DFT results

CeVAsO in P4/nmm / r2SCAN meta-GGA / 5d orbital population per Ce atom (occupied states) 1.6 / mean energy of the filled cerium 5d states measured from the Fermi level -4.49 eV / 4f orbital population per Ce atom (occupied states) 1.1 / mean energy of the filled cerium 4f states measured from the Fermi level -1.18 eV / 3d orbital population per V atom (occupied states) 4.0 / mean energy of the filled vanadium 3d states measured from the Fermi level -1.65 eV
Ag3CuRh2O6 in C2/m, #12 / r2SCAN meta-GGA / K_0 156 GPa